Simulation summary

r2SCAN meta-GGA run on Ti6C3N2 (space group C2/m) finished: volume of the unit cell (Z = 2) = 237.1 Å³, volume per atom = 10.78 Å³